Gd6BiO12 [R-3] by r2SCAN -> square root of the per-axis mean-square displacement (MSD) of Gd at 0 K 0.031 Å, square root of the per-axis mean-square displacement (MSD) of Bi at 0 K 0.026 Å, square root of the per-axis mean-square displacement (MSD) of O at 0 K 0.057 Å
amorphous La70Hf30 oxide by r²SCAN+rVV10 (remark: a learned potential made the glass) -> mass density (ρ) 7.11 g cm⁻³